DFT results

We ran PET-OMat-S (machine-learned potential) on W2Fe3Sb (P6_3/mmc, #194) and found that its volume of the conventional unit cell is 165.8 Å³ and its number of formula units Z is 2. We ran TM on BeAs2 (C2/c, #15) and found that its volume of the conventional unit cell is 891.8 Å³ and its number of atoms in the cell is 48. When InAl3P3Bi (P3m1) is calculated with LDA, the volume of the conventional unit cell (8 atoms) is 188.5 Å³. We ran PBEsol on tetragonal BaC2 (I4/mmm) and found that its volume of the conventional unit cell (Z = 2) is 133.9 Å³.